DFT results

optB88-vdW run on hexagonal tantalum diboride, +3.6% uniaxial strain along [11-20] (remark: without LO-TO splitting) finished: highest zone-center phonon frequency = 783 cm-1
PBEsol run on LuAu2 (space group P6/mmm), +2.4% uniaxial strain along [0001] (remark: without LO-TO splitting) finished: highest zone-center phonon frequency = 159 cm-1
r2SCAN+rVV10 run on C9H11MnN9O2 (space group C2/c) (remark: without LO-TO splitting) finished: highest zone-center phonon frequency = 3249 cm-1
PBEsol run on K2CdSnS4 (space group I-42m) (remark: without LO-TO splitting) finished: highest zone-center phonon frequency = 346 cm-1
GFN1-xTB (tight binding) run on WMo3Se8 (space group P-6m2), +1.5% uniaxial strain along [11-20], other dimensions held (remark: doubtful: it relaxed to a cell whose proportions differ from the given one's by over 8%; without LO-TO splitting) finished: highest zone-center phonon frequency = 298 cm-1
r2SCAN run on RbK4CuSb2 (space group R-3m) (remark: without LO-TO splitting) finished: highest zone-center phonon frequency = 243 cm-1
PBEsol run on RbCsI2S6 (space group Pm) (remark: without LO-TO splitting) finished: highest zone-center phonon frequency = 335 cm-1
HSE06 run on VPdGa (space group P63/mmc) (remark: not the ground state; doubtful; without LO-TO splitting) finished: highest zone-center phonon frequency = 239 cm-1
PBEsol run on La4In5O13 (space group Pbam) (remark: without LO-TO splitting) finished: highest zone-center phonon frequency = 539 cm-1
SevenNet-0 (machine-learned potential) run on CrMo2Fe6Si3 (space group Immm) (remark: doubtful: it relaxed to a cell whose proportions differ from the given one's by over 8%; without LO-TO splitting) finished: highest zone-center phonon frequency = 334 cm-1
PET-OMat-S (machine-learned potential) run on NbFe2 (space group I4/mmm) (remark: without LO-TO splitting) finished: highest zone-center phonon frequency = 251 cm-1
PBEsol run on Al2BPAs2 (space group P3m1), at 9 GPa (remark: without LO-TO splitting) finished: highest zone-center phonon frequency = 679 cm-1
r2SCAN run on CsRbTl2Hg2S4 (space group P2), -0.5% biaxial strain in the (001) plane (remark: without LO-TO splitting) finished: highest zone-center phonon frequency = 355 cm-1
PET-MAD-S 1.6 (machine-learned potential) run on ordered In0.5Ga0.5Sb (space group Pmc21) (remark: without LO-TO splitting) finished: highest zone-center phonon frequency = 207 cm-1
r2SCAN run on Ba2Nd2Cu2Ti2O11 (space group P4/mmm) (remark: has imaginary modes; without LO-TO splitting) finished: highest zone-center phonon frequency = 742 cm-1
r2SCAN run on calcium scandate (CaSc2O4) (space group Fd-3m) (remark: without LO-TO splitting) finished: highest zone-center phonon frequency = 637 cm-1
r2SCAN+U run on Gd2TiO5 (space group Pnma) (remark: without LO-TO splitting) finished: highest zone-center phonon frequency = 848 cm-1
PBEsol run on TlInSeCl6 (space group I-4) (remark: without LO-TO splitting) finished: highest zone-center phonon frequency = 290 cm-1
HSE06 run on Cu2Al (space group Cmc21) (remark: without LO-TO splitting) finished: highest zone-center phonon frequency = 316 cm-1
SevenNet-0 (machine-learned potential) run on PdAlO2 (space group R-3m) (remark: without LO-TO splitting) finished: highest zone-center phonon frequency = 645 cm-1
rev-vdW-DF2 run on ordered Sn0.75Ge0.25O2 (space group Pmmm) (remark: without LO-TO splitting) finished: highest zone-center phonon frequency = 761 cm-1
MACE-MPA-0 (machine-learned potential) run on CaIrFeP2 (space group I-4m2) (remark: without LO-TO splitting) finished: highest zone-center phonon frequency = 333 cm-1
PBEsol run on Pb2SnSiP4 (space group I-4) (remark: without LO-TO splitting) finished: highest zone-center phonon frequency = 467 cm-1
r2SCAN run on Mg4SSeTe2 (space group Cm) (remark: without LO-TO splitting) finished: highest zone-center phonon frequency = 337 cm-1